Calculated properties

Compound  Space group  Case  Functional  Remark  Result
BiCuSnS4  Imma  electrons  r2SCAN + spin-orbit coupling  The undoped crystal's own electrons and holes change the coefficient by 10 μV/K or more up to 10¹⁹ per cm³ at 300 K, up to 10²⁰ at 600 K and up to 10²⁰ at 900 K, and the second set's often at heavier doping and lower temperature too. Those values hang on the overlap, and on giving electrons and holes the same relaxation time. r2SCAN can close a real gap. HSE06 gives these bands a gap of 0.29 eV  thermopower S with 1e+18 carriers/cm³ at room temperature -10 uV/K; thermopower S with 1e+19 carriers/cm³ at room temperature -30 uV/K; thermopower S with 1e+20 carriers/cm³ at room temperature -68 uV/K
Ca₃Zr₂O₇  Cmcm  n-type carriers  HSE06 + spin-orbit coupling  -  thermopower S with 1e+18 carriers/cm³ at room temperature -486 uV/K; thermopower S with 1e+19 carriers/cm³ at room temperature -291 uV/K; thermopower S with 1e+20 carriers/cm³ at room temperature -116 uV/K; thermopower S with 1e+21 carriers/cm³ at room temperature -30 uV/K
Cs2RbYF6  Fm-3m  electrons  r2SCAN + spin-orbit coupling  -  thermopower S with 1e+18 carriers/cm³ at room temperature -400 uV/K; thermopower S with 1e+19 carriers/cm³ at room temperature -209 uV/K; thermopower S with 1e+20 carriers/cm³ at room temperature -66 uV/K
Ag₂MgSnTe₄  I4̄  p-type conduction  r2SCAN + spin-orbit coupling  The undoped crystal's own electrons and holes change the coefficient by 10 μV/K or more up to 10¹⁸ per cm³ at 600 K and up to 10¹⁹ at 900 K, and the second set's often at heavier doping and lower temperature too. Those values, of which some even have their sign reversed, hang on the gap, and on giving electrons and holes the same relaxation time. r2SCAN usually makes a gap too narrow. HSE06 gives these bands a gap of 0.89 eV  thermopower S with 1e+18 carriers/cm³ at room temperature 442 uV/K; thermopower S with 1e+19 carriers/cm³ at room temperature 259 uV/K; thermopower S with 1e+20 carriers/cm³ at room temperature 113 uV/K; thermopower S with 1e+21 carriers/cm³ at room temperature 38 uV/K